At the r2SCAN+rVV10 level, InZnI3 (space group C2/m) shows a cell volume (Z = 4) of 763.0 Å³.